Simulation summary

amorphous hafnium oxide–crystalline MoNbC2 interface, with 7 O/nm² at the interface by DFT-r2SCAN (remark: a learned potential made the glass) → vacuum work function of the electrode cleaved from the insulator 5.425 eV
Ti6MoFe in I4/mmm, ε_[001] = +0.75%, uniaxial by PET-OMat-S (machine-learned potential) → elastic strain energy 0.369 meV atom⁻¹, applied uniaxial stress (σ > 0 for tension) 1.000 GPa
TaZn2 in P63/mmc by DFT-r2SCAN → imaginary part of the interband dielectric function at 3 eV 12, imaginary part of the interband dielectric function at 5 eV 9.3
Cmcm ScSi(001) on Pnma TiSi(210) by r²SCAN+rVV10 → interfacial work of separation 2.15 J/m^2, smallest cross-interface atomic separation 2.29 Å, contact potential difference (CPD) -0.815 eV